CuFeI4 [C2], Ru substituting for Fe, 1 in 6 / r²SCAN / largest atomic spin magnetic moment: 3.713 Bohr magnetons
Sc2GeO5 [C2/c, No. 15] / r²SCAN / electron–LO-phonon coupling constant αe: 2.62 / polaron binding energy for electrons: 219 meV / electron polaron mass: 2.0 m_e / average ħω_LO: 80 meV
Y3TaO7 [P1, No. 1] / HSE / calculated band-gap energy: 5.10 eV
defect chalcopyrite ZnGa2Se4 [I-4] / HSE / calculated band-gap energy: 2.46 eV [measured: band gap = 2.2 eV (defect chalcopyrite, 298 K, approximate)]
CaMgVF6 [P-31c, No. 163] / r2SCAN+U / G-modulus: 34.1 GPa / Young's modulus: 89.6 GPa / Poisson ratio (ν): 0.31 / density: 3.25 g cm⁻³ / bulk modulus of elasticity: 77.9 GPa / AU: 0.86
AlTa3(PO4)6 [R3, No. 146], valence-band holes / r2SCAN + spin-orbit coupling (remark: The holes are so heavy that they may hop rather than move in bands, which the calculation assumes) / thermopower S with 1e+18 carriers/cm³ at 600 K: 790 μV K⁻¹ / thermopower S with 1e+19 carriers/cm³ at 600 K: 591 μV K⁻¹ / thermopower S with 1e+20 carriers/cm³ at 600 K: 393 μV K⁻¹ / thermopower S with 1e+21 carriers/cm³ at 600 K: 197 μV K⁻¹
La2CuRuO6 [P-1, No. 2] / r2SCAN+U / 4d orbital population per Ru atom (occupied states): 5.8 / occupied Ru 4d band center relative to the valence band maximum: -4.00 eV / 2p orbital population per O atom (occupied states): 4.9 / occupied O 2p band center relative to the valence band maximum: -4.01 eV
brookite TiO2 [Pbca, No. 61], +4.5% shear strain between [100] and [001] / GGA-PBEsol / calculated band-gap energy: 2.35 eV [measured: unstrained TiO2 (brookite, Pbca): band gap = 3.3 eV (approximate value)]
Cd3BeTe4 [I-42m, No. 121], single Be ↔ Cd site swap, charge: 0 / r2SCAN+rVV10 / site-exchange energy for two neighboring atoms: 0.22 eV
LaPO3 [R3m, No. 160] / GGA-PBEsol / atomic volume: 15.7 Å³ per atom
ZrCoP [Pnma, No. 62] / r²SCAN / pressure shift rate of the highest-frequency vibrational mode: 3.3 cm-1/GPa / Grüneisen parameter of the highest-frequency mode: 1.68 / smallest Gruneisen parameter of phonon modes at 50 cm-1 and above: 1.41 / K0: 205 GPa
o-HfO2 [Pca21, No. 29], Sr_{Hf}-Zr_{Hf} / r²SCAN (remark: the host may rearrange around Sr_Hf–Zr_Hf(+2); the host may rearrange around Sr_Hf(+2)) / pairing energy for (Sr_{Hf}-Zr_{Hf})²⁺ from Sr_{Hf}²⁺ + Zr_{Hf}⁰ (energy cost of separating the pair): 0.01 eV
SrCaSi2F12 [R-3m, No. 166], gap: G0W0, wavelength: 157, thickness: 500 / r2SCAN with independent particles and G0W0's gap, at long wavelengths / static refractive index in the independent-particle approximation: 1.40 / Δn(ω→0) in the IPA: 0.016
Ba7Pd(BO3)6 [R-3, No. 148], at 300 K / r²SCAN / frequency below which phonons contribute 50% of κL: 39 cm-1 / frequency below which phonons contribute 90% of κL: 103 cm-1
CrRh5 [P-62m, No. 189] / MACE-MPA-0 (machine-learned potential) (remark: without LO-TO splitting) / highest Γ-point phonon frequency: 239 cm-1
Ta2B [I4/mcm, No. 140] / r²SCAN / average partial charge on tantalum by Bader partitioning: 0.75 e / average partial charge on boron by Bader partitioning: -1.49 e
CdHgZn2S4 [P-42m, No. 111] / HSE / unit-cell edge length a: 5.629 Å / c-axis lattice parameter: 5.724 Å / density: 5.237 g cm⁻³ / mean distance to the closest neighbouring atom: 2.412 Å
InVF6 [R-3, No. 148] / r2SCAN+U / site-projected magnetic moment of V: 1.55 Bohr magnetons
TiNi4Al5 [P4/mmm, No. 123] / DFT-LDA / D(E) averaged from about 0.2 eV below to about 0.2 eV above EF: 0.497 states/eV per atom
Ti5Si4 (001)/Ba2HfS4 (001) stack / r2SCAN+rVV10 / shortest nearest-neighbour distance across the interface: 2.32 Å / interface dipole potential step ΔV: 0.765 eV
Sc2SiSe [R-3m, No. 166], +1.5% uniaxial strain along [11-20] / GGA-PBEsol / calculated band-gap energy: 0.00 eV
Na2Tl3OsO6 [C2/m, No. 12] / r²SCAN / resistivity–mean free path product along the worst axis: 155 ×10⁻¹⁶ Ω m² / spin polarization of the current: 100 %
Fr2MnBr6 [Fm-3m, No. 225] / r2SCAN+U+rVV10 / ⟨V_Bader⟩(Fr): 39.6 Å^3 / ⟨V_Bader⟩(Mn): 9.8 Å^3 / ⟨V_Bader⟩(Br): 36.0 Å^3
BiAs2S4 [P1, No. 1] / r2SCAN+rVV10 / κ_lat along the a axis at room temperature from the phonon Boltzmann equation in r2SCAN: 0.60 W m-1 K-1 / b-axis lattice thermal conductivity at room temperature from the Boltzmann transport equation with r2SCAN: 0.67 W m-1 K-1 / c-axis κ_lat at room temperature from first-principles Boltzmann transport (r²SCAN): 0.57 W m-1 K-1 / mean free path above which phonons carry half of the heat at room temperature (Boltzmann transport, r²SCAN): 16.7 nm / κL (avg., isotopically pure, 300 K, r2SCAN-BTE): 0.60 W m-1 K-1 / Γ_4ph/Γ_total of heat-carrying phonons at room temperature (r2SCAN, BTE): 11.4 %